Computed values

Hg3Pd5 [Cmmm, #65] | r2SCAN+rVV10 | E_form -0.24 eV per atom
TaBaO3(210) slab [Pm-3m, #221] | r2SCAN meta-GGA | surface energy γ 1.21 J/m^2